According to DFT (r2SCAN), GdY2As3 in P-3m1, #164 has a shortest Y–As distance of 2.92 angstrom and a shortest Gd–As distance of 2.93 angstrom.